DFT results

With r2SCAN+U, we obtain for RhCoBaO<sub>6</sub> (P1) a F<sub>vib</sub>(50 K) of 67 meV per atom, a F<sub>vib</sub>(100 K) of 65 meV per atom, a F<sub>vib</sub>(200 K) of 55 meV per atom, a F<sub>vib</sub>(298 K) of 38 meV per atom, a F<sub>vib</sub>(600 K) of -50 meV per atom and a F<sub>vib</sub>(1000 K) of -223 meV per atom.

Calculations on 3R-WS2 (R3m) with r2SCAN+rVV10 yield a F<sub>vib</sub>(50 K) of 53 meV per atom, a F<sub>vib</sub>(100 K) of 51 meV per atom, a F<sub>vib</sub>(200 K) of 41 meV per atom, a F<sub>vib</sub>(298 K) of 22 meV per atom, a F<sub>vib</sub>(600 K) of -75 meV per atom and a F<sub>vib</sub>(1000 K) of -261 meV per atom.

Calculations on L12 Ir<sub>3</sub>Zr with r2SCAN meta-GGA yield a F<sub>vib</sub>(50 K) of 28 meV per atom, a F<sub>vib</sub>(100 K) of 24 meV per atom, a F<sub>vib</sub>(200 K) of 5 meV per atom, a F<sub>vib</sub>(298 K) of -26 meV per atom, a F<sub>vib</sub>(600 K) of -164 meV per atom and a F<sub>vib</sub>(1000 K) of -406 meV per atom.

Calculations on Pd<sub>2</sub>Ni<sub>2</sub>TiHf<sub>2</sub>As<sub>4</sub> (Pm) with r2SCAN meta-GGA yield a F<sub>vib</sub>(50 K) of 31 meV per atom, a F<sub>vib</sub>(100 K) of 27 meV per atom, a F<sub>vib</sub>(200 K) of 9 meV per atom, a F<sub>vib</sub>(298 K) of -21 meV per atom, a F<sub>vib</sub>(600 K) of -154 meV per atom and a F<sub>vib</sub>(1000 K) of -390 meV per atom.

Calculations on Ba2Sr2P2O (I4/mmm) with r2SCAN+rVV10 yield a F<sub>vib</sub>(50 K) of 27 meV per atom, a F<sub>vib</sub>(100 K) of 22 meV per atom, a F<sub>vib</sub>(200 K) of -2 meV per atom, a F<sub>vib</sub>(298 K) of -37 meV per atom, a F<sub>vib</sub>(600 K) of -186 meV per atom and a F<sub>vib</sub>(1000 K) of -443 meV per atom.

With r2SCAN+U, we obtain for GaCrTeO6 (P42nm) a F<sub>vib</sub>(50 K) of 79 meV per atom, a F<sub>vib</sub>(100 K) of 78 meV per atom, a F<sub>vib</sub>(200 K) of 72 meV per atom, a F<sub>vib</sub>(298 K) of 60 meV per atom, a F<sub>vib</sub>(600 K) of -11 meV per atom and a F<sub>vib</sub>(1000 K) of -159 meV per atom.

Calculations on PaKAs<sub>2</sub> (R-3m) with r2SCAN+rVV10 yield a F<sub>vib</sub>(50 K) of 23 meV per atom, a F<sub>vib</sub>(100 K) of 18 meV per atom, a F<sub>vib</sub>(200 K) of -6 meV per atom, a F<sub>vib</sub>(298 K) of -41 meV per atom, a F<sub>vib</sub>(600 K) of -193 meV per atom and a F<sub>vib</sub>(1000 K) of -455 meV per atom.

With r2SCAN meta-GGA, we obtain for Ta<sub>2</sub>Sm<sub>2</sub>O<sub>7</sub>Cl<sub>2</sub> (C2/m) a F<sub>vib</sub>(50 K) of 59 meV per atom, a F<sub>vib</sub>(100 K) of 57 meV per atom, a F<sub>vib</sub>(200 K) of 46 meV per atom, a F<sub>vib</sub>(298 K) of 26 meV per atom, a F<sub>vib</sub>(600 K) of -70 meV per atom and a F<sub>vib</sub>(1000 K) of -255 meV per atom.

Calculations on Al<sub>3</sub>Sc<sub>9</sub>N<sub>2</sub> (P-3m1) with r2SCAN meta-GGA yield a F<sub>vib</sub>(50 K) of 45 meV per atom, a F<sub>vib</sub>(100 K) of 43 meV per atom, a F<sub>vib</sub>(200 K) of 31 meV per atom, a F<sub>vib</sub>(298 K) of 10 meV per atom, a F<sub>vib</sub>(600 K) of -97 meV per atom and a F<sub>vib</sub>(1000 K) of -296 meV per atom.

With r2SCAN+U, we obtain for CsBa2Cr2F11 (I4/mmm) a F<sub>vib</sub>(50 K) of 46 meV per atom, a F<sub>vib</sub>(100 K) of 43 meV per atom, a F<sub>vib</sub>(200 K) of 27 meV per atom, a F<sub>vib</sub>(298 K) of 1 meV per atom, a F<sub>vib</sub>(600 K) of -116 meV per atom and a F<sub>vib</sub>(1000 K) of -328 meV per atom.

With r2SCAN+rVV10, we obtain for BaAsF (Cmcm) a F<sub>vib</sub>(50 K) of 27 meV per atom, a F<sub>vib</sub>(100 K) of 22 meV per atom, a F<sub>vib</sub>(200 K) of -1 meV per atom, a F<sub>vib</sub>(298 K) of -35 meV per atom, a F<sub>vib</sub>(600 K) of -182 meV per atom and a F<sub>vib</sub>(1000 K) of -436 meV per atom.

With r2SCAN meta-GGA, we obtain for Tb3CuSnS7 (P63) a F<sub>vib</sub>(50 K) of 35 meV per atom, a F<sub>vib</sub>(100 K) of 31 meV per atom, a F<sub>vib</sub>(200 K) of 12 meV per atom, a F<sub>vib</sub>(298 K) of -17 meV per atom, a F<sub>vib</sub>(600 K) of -147 meV per atom and a F<sub>vib</sub>(1000 K) of -380 meV per atom.

With r2SCAN+U, we obtain for palladium cobalt oxide delafossite a F<sub>vib</sub>(50 K) of 79 meV per atom, a F<sub>vib</sub>(100 K) of 78 meV per atom, a F<sub>vib</sub>(200 K) of 72 meV per atom, a F<sub>vib</sub>(298 K) of 59 meV per atom, a F<sub>vib</sub>(600 K) of -14 meV per atom and a F<sub>vib</sub>(1000 K) of -165 meV per atom.

Calculations on Ac<sub>2</sub>O<sub>2</sub>Se (P-3m1) with r2SCAN meta-GGA yield a F<sub>vib</sub>(50 K) of 36 meV per atom, a F<sub>vib</sub>(100 K) of 32 meV per atom, a F<sub>vib</sub>(200 K) of 14 meV per atom, a F<sub>vib</sub>(298 K) of -15 meV per atom, a F<sub>vib</sub>(600 K) of -144 meV per atom and a F<sub>vib</sub>(1000 K) of -374 meV per atom.

Calculations on Fe<sub>14</sub>O<sub>15</sub> (P-1) with r2SCAN+U yield a F<sub>vib</sub>(50 K) of 55 meV per atom, a F<sub>vib</sub>(100 K) of 54 meV per atom, a F<sub>vib</sub>(200 K) of 45 meV per atom, a F<sub>vib</sub>(298 K) of 27 meV per atom, a F<sub>vib</sub>(600 K) of -65 meV per atom and a F<sub>vib</sub>(1000 K) of -244 meV per atom.

With r2SCAN+rVV10, we obtain for β-hafnium nitride bromide a F<sub>vib</sub>(50 K) of 53 meV per atom, a F<sub>vib</sub>(100 K) of 50 meV per atom, a F<sub>vib</sub>(200 K) of 35 meV per atom, a F<sub>vib</sub>(298 K) of 12 meV per atom, a F<sub>vib</sub>(600 K) of -98 meV per atom and a F<sub>vib</sub>(1000 K) of -301 meV per atom.

With r2SCAN meta-GGA, we obtain for Cs<sub>3</sub>N<sub>4</sub>H<sub>12</sub>F<sub>3</sub> (I-43d) a F<sub>vib</sub>(50 K) of 196 meV per atom, a F<sub>vib</sub>(100 K) of 194 meV per atom, a F<sub>vib</sub>(200 K) of 182 meV per atom, a F<sub>vib</sub>(298 K) of 164 meV per atom, a F<sub>vib</sub>(600 K) of 84 meV per atom and a F<sub>vib</sub>(1000 K) of -62 meV per atom.

Calculations on P<sub>2</sub>TeO<sub>7</sub> (P-1) with r2SCAN+rVV10 yield a F<sub>vib</sub>(50 K) of 93 meV per atom, a F<sub>vib</sub>(100 K) of 91 meV per atom, a F<sub>vib</sub>(200 K) of 83 meV per atom, a F<sub>vib</sub>(298 K) of 69 meV per atom, a F<sub>vib</sub>(600 K) of -6 meV per atom and a F<sub>vib</sub>(1000 K) of -156 meV per atom.

Calculations on BSeF (P3m1) with r2SCAN+rVV10 yield a F<sub>vib</sub>(50 K) of 73 meV per atom, a F<sub>vib</sub>(100 K) of 70 meV per atom, a F<sub>vib</sub>(200 K) of 58 meV per atom, a F<sub>vib</sub>(298 K) of 39 meV per atom, a F<sub>vib</sub>(600 K) of -55 meV per atom and a F<sub>vib</sub>(1000 K) of -234 meV per atom.

With r2SCAN+rVV10, we obtain for TlRbSiS<sub>3</sub> (C2/m) a F<sub>vib</sub>(50 K) of 35 meV per atom, a F<sub>vib</sub>(100 K) of 28 meV per atom, a F<sub>vib</sub>(200 K) of 3 meV per atom, a F<sub>vib</sub>(298 K) of -31 meV per atom, a F<sub>vib</sub>(600 K) of -179 meV per atom and a F<sub>vib</sub>(1000 K) of -433 meV per atom.

Calculations on RbSF<sub>5</sub> (Pnma) with r2SCAN meta-GGA yield a F<sub>vib</sub>(50 K) of 51 meV per atom, a F<sub>vib</sub>(100 K) of 47 meV per atom, a F<sub>vib</sub>(200 K) of 29 meV per atom, a F<sub>vib</sub>(298 K) of 2 meV per atom, a F<sub>vib</sub>(600 K) of -118 meV per atom and a F<sub>vib</sub>(1000 K) of -333 meV per atom.

With r2SCAN+rVV10, we obtain for Re<sub>2</sub>O<sub>4</sub>Cl<sub>5</sub> (P1) a F<sub>vib</sub>(50 K) of 52 meV per atom, a F<sub>vib</sub>(100 K) of 47 meV per atom, a F<sub>vib</sub>(200 K) of 27 meV per atom, a F<sub>vib</sub>(298 K) of -2 meV per atom, a F<sub>vib</sub>(600 K) of -129 meV per atom and a F<sub>vib</sub>(1000 K) of -354 meV per atom.

With r2SCAN meta-GGA, we obtain for hexagonal SnMn<sub>3</sub> a F<sub>vib</sub>(50 K) of 28 meV per atom, a F<sub>vib</sub>(100 K) of 24 meV per atom, a F<sub>vib</sub>(200 K) of 5 meV per atom, a F<sub>vib</sub>(298 K) of -26 meV per atom, a F<sub>vib</sub>(600 K) of -163 meV per atom and a F<sub>vib</sub>(1000 K) of -405 meV per atom.

Calculations on Sn<sub>3</sub>MgCu<sub>2</sub>S<sub>8</sub> (R-3m) with r2SCAN meta-GGA yield a F<sub>vib</sub>(50 K) of 38 meV per atom, a F<sub>vib</sub>(100 K) of 35 meV per atom, a F<sub>vib</sub>(200 K) of 19 meV per atom, a F<sub>vib</sub>(298 K) of -7 meV per atom, a F<sub>vib</sub>(600 K) of -128 meV per atom and a F<sub>vib</sub>(1000 K) of -348 meV per atom.